Calculated properties

Cu₅MgGe₂O₈ in C2/m by DFT-r2SCAN (remark: the magnetic order is undecided) => largest atomic magnetic moment 0.65 μ_B, saturation magnetization 0.07 T, min(E_non-FM) − E_FM -1 meV per magnetic atom
Cu₂HgGeSeS₃ in Cm, sulfur-site fluorine, site 4b at 0.35 0.28 0.22, in the growth that favours it most by r²SCAN with HSE06 band edges => ΔE_f(q = +1) with the Fermi energy at the VBM 0.43 eV, ΔE_f(q = 0) with the Fermi energy at the VBM 1.37 eV, ΔE_f(q = -1) with the Fermi energy at the VBM 2.55 eV
Tl₄HgF₄ in I4/m by r²SCAN+rVV10 => effective mass of holes in the a–b plane 0.87 m₀, c-axis hole effective mass 0.95 m₀
Cs2PdC2 in P-3m1, at 300 K by DFT-r2SCAN => median mean free path of heat carriers 15 nm, median group velocity of heat-carrying phonons 6.6 km s⁻¹, median relaxation time of heat-carrying phonons 2.6 ps
KHC₃O₂ in P2₁/c, p-type conduction by r²SCAN + spin-orbit coupling (remark: The holes are so heavy that they may hop rather than move in bands, which the calculation assumes) => thermopower at 300 K for a doping level of 1e+18 cm⁻³ 814 uV/K, thermopower at 300 K for a doping level of 1e+19 cm⁻³ 616 uV/K, thermopower at 300 K for a doping level of 1e+20 cm⁻³ 417 uV/K, thermopower at 300 K for a doping level of 1e+21 cm⁻³ 216 uV/K
film of largely disordered CdNi on a-HfSiO₄, interfacial oxygen 7 nm⁻² by r²SCAN with HSE06 band edges (remark: a learned potential made the glass; doubtful) => p-type barrier height 3.54 eV
Na2LiTl2Br5 in C2/m by DFT-PBEsol => calculated E_gap 2.94 eV
anti-PbCl2-type cesium sulfide, p-type conduction by r²SCAN + spin-orbit coupling => maximum S²σ/τ at 300 K 13 ×10¹⁰ W/(m K² s), maximum S²σ/τ at 600 K 19 ×10¹⁰ W/(m K² s), maximum S²σ/τ at 900 K 19 ×10¹⁰ W/(m K² s)
Ga₃AlO₆ in P1̄ by DFT-r2SCAN => constant-volume specific heat (Cv, 298 K) 0.530 kJ/(kg K)
BaYPd₂P₂ in P3̄m1 by DFT-r2SCAN => ħω_p 3.73 eV, rms Fermi velocity ⟨v_F²⟩^(1/2) 7.25 ×10⁵ m/s, ρλ 26.2 ×10⁻¹⁶ Ω m², smallest principal plasma frequency 0.54 eV, ω_p,max 4.55 eV, figure of merit ρλ along the optimal transport axis 17.6 ×10⁻¹⁶ Ω m²
cubic PtAl (100)/cubic RbI (100) stack by r²SCAN+rVV10 => shortest nearest-neighbour distance across the interface 2.97 Å, interfacial dipole energy 1.44 eV
B₄PAsSb₂ in Amm2 by DFT-PBEsol => formation enthalpy 0.17 eV atom⁻¹
K₃BiAs₆Se₁₂ in P3̄, -1% uniaxial strain along [1-100] by DFT-r2SCAN => calculated E_gap 1.80 eV
Sr₂₃MgNi₂₄O₇₂ in Cm by r²SCAN+U => formation enthalpy -1.85 eV atom⁻¹
Ti₄AlSiC₂ in P6̄m2 by r²SCAN+SOC => formation enthalpy -0.86 eV atom⁻¹
VPtGe in P2₁/m by DFT-r2SCAN => number of 3d electrons per vanadium atom in filled states 4.0, E_F-referenced center of mass of the occupied V 3d partial DOS -1.96 eV, number of 5d electrons per platinum atom in filled states 8.9, E_F-referenced center of mass of the occupied Pt 5d partial DOS -4.12 eV, number of 4s electrons per germanium atom in filled states 1.4, E_F-referenced center of mass of the occupied Ge 4s partial DOS -9.64 eV
RbNaLiAs in R3m by r²SCAN+rVV10 => V_zz(As) 7.60 ×10²¹ V/m², asymmetry parameter of the electric field gradient at As 0.00, magnitude of the As quadrupole coupling constant 57.1 MHz, max. NQR freq. (As) 28.6 MHz
C₈H₂₀AgBiI₅N in P1̄ by r²SCAN+rVV10 => formation enthalpy -0.24 eV atom⁻¹
Te₃Se in C2/m by r²SCAN+rVV10 => formation enthalpy 0.08 eV atom⁻¹
Tb₃CuSnS₇ in P6₃, at 600 K by DFT-r2SCAN => phonon frequency at 50% of cumulative κ_lat (grain size 100 nm) 34 cm^-1, phonon frequency at 90% of cumulative κ_lat (grain size 100 nm) 100 cm^-1
CoBe₂Al₄ in Cmcm by DFT-r2SCAN => formation enthalpy -0.15 eV atom⁻¹
UMo₄C₄ in I4/m by DFT-HSE06 => calculated E_gap 0.00 eV
C15 LuIr₂ (110) on top of orthorhombic MgSiN₂ (010) by r²SCAN+rVV10 with HSE06 band edges (remark: this method failed a lab check: a barrier's change between two metals on one substrate) => n-type barrier height 2.84 eV, p-type barrier height 2.74 eV
Ba₂Fe₇O₁₈ in P1̄ by r²SCAN+U => V_zz(Ba) -3.41 ×10²¹ V/m², asymmetry parameter of the electric field gradient at Ba 0.51, magnitude of the Ba quadrupole coupling constant 19.5 MHz, max. NQR freq. (Ba) 10.2 MHz